MnPSe₃ (manganese selenophosphate) (space group R3̄, No. 148), (101̄1) surface plane, terminated by P over Se by r2SCAN+rVV10 -> outer atoms move out from slab middle (P) 0.12 Å
BaPt₂Si₂ (barium platinum silicide) (space group C2/c, No. 15), (110) surface plane, terminated by Ba over Si by r2SCAN meta-GGA -> outer atoms move out from slab middle (Ba) -0.10 Å
intermetallic Ti₂CoPd(100) surface (space group P4/mmm, No. 123), terminated by a half layer of Ti over CoPd by r2SCAN meta-GGA -> outer atoms move out from slab middle (Ti) -0.32 Å
EuCuAs (europium copper arsenide) (space group P6₃/mmc, No. 194), (0001) surface plane, terminated by a half layer of Eu over CuAs by r2SCAN meta-GGA -> outer atoms move out from slab middle (Eu) -0.28 Å
L12 CrPt₃(111) surface (space group Pm3̄m, No. 221), terminated by CrPt₃ over CrPt₃ by r2SCAN meta-GGA -> outer atoms move out from slab middle (Cr) 0.03 Å, outer atoms move out from slab middle (Pt) -0.02 Å
γ′-Fe₃PdN(110) surface, terminated by a half layer of Fe over FePdN by r2SCAN meta-GGA -> outer atoms move out from slab middle (Fe) -0.20 Å
vacancy-ordered double perovskite rubidium hexachloropalladate(IV) (space group Fm3̄m, No. 225), (110) surface plane, terminated by 2 Cl over Rb₂PdCl₂ by r2SCAN+rVV10 -> outer atoms move out from slab middle (Cl) -0.04 Å
Mg₂InSbN₄(010) surface (space group Pmn2₁, No. 31), terminated by Mg₂N₂ over InSbN by r2SCAN meta-GGA -> outer atoms move out from slab middle (Mg) -0.22 Å, outer atoms move out from slab middle (N) -0.04 Å